First-principles data

| compound | space group | functional | remark | result |
|---|---|---|---|---|
| cubic RuH | No. 225 | r²SCAN | - | net magnetic moment per formula unit 0.00 μB |
| monoclinic Cu₂Ta₂Se₅ | No. 3 | r²SCAN+rVV10 | - | net magnetic moment 0.00 μB/formula unit |
| Zn2MoO5 | C2 | r²SCAN | - | total magnetic moment 0.00 μB per formula unit |
| monoclinic K₇Mn₂O₆Br₃ | No. 8 | r²SCAN | - | net magnetic moment 0.00 μB/formula unit |
| orthorhombic Fe₅Ga₃ | No. 65 | r²SCAN | - | magnetic moment 12.47 μB/formula unit |
| Rb2GeTe2Se | C2/m | r²SCAN+rVV10 | - | magnetic moment per formula unit 0.00 μB |
| rhombohedral Mg₂CdMoO₆ | No. 146 | r²SCAN | - | total spin moment 0.00 μB/formula unit |
| cubic Cs₂RbTlF₆ | No. 225 | r²SCAN | - | magnetic moment per formula unit 0.00 μB |
| hexagonal Na₂Ba₂O | No. 194 | r²SCAN | - | total spin moment per formula unit 0.00 μB |
| tetragonal KMgAs | No. 129 | r²SCAN+rVV10 | - | total magnetic moment 0.00 μB/formula unit |
| cubic Ti₆Ga₂C | No. 225 | PBEsol | - | net magnetic moment per formula unit 1.98 μB |
| monoclinic CaLuPd₆Ge | No. 11 | PBEsol | - | magnetic moment 0.00 μB/formula unit |
| Dy2SiTe | R3m | PBEsol | 4f moments left out | magnetic moment 0.00 μB/formula unit |
| monoclinic V₂SiO₆ | No. 12 | r²SCAN+U | the magnetic order is undecided | magnetic moment per formula unit 2.00 μB |
| trigonal Li₃PrSb₂ | No. 164 | r²SCAN+rVV10 | 4f moments left out | total magnetic moment 0.00 μB/formula unit |
| AuCu3-type PuAl₃ | - | r²SCAN | not the ground state | total spin moment 5.40 μB/formula unit |
| MgSc2S3 | Immm | r²SCAN+rVV10 | - | net magnetic moment 0.00 μB/formula unit |
| orthorhombic La₃NiSnO₈ | No. 63 | PBE+U | another spin order may be lower | magnetic moment 1.00 μB/formula unit |
| orthorhombic BeSiO₃ | No. 57 | HSE06 | - | magnetic moment per formula unit 0.00 μB |
| monoclinic Tm₄B₆O₁₅ | No. 15 | r²SCAN | 4f moments left out | total spin moment per formula unit 0.00 μB |
| orthorhombic CeIr₅Ge₂ | No. 71 | r²SCAN | - | magnetic moment 0.00 μB/formula unit |
| tetragonal Cr₆AlSi | No. 123 | PBEsol+SOC | doubtful; another spin order may be lower | net magnetic moment 4.96 μB/formula unit |
| cubic PaRu₃C | No. 221 | r²SCAN+rVV10 | - | magnetic moment 0.00 μB per formula unit |
| La2Pt5Bi3 | Ibam | r²SCAN | - | magnetic moment 0.00 μB per formula unit |